First-principles data

Q: What does SevenNet-l3i5+D3(BJ) (machine-learned potential) give for LiSb3O4I2 in Amm2, no. 38?
A: The unit cell volume is 377.5 Å³, the number of formula units Z is 2 and the volume per atom is 18.88 Å³.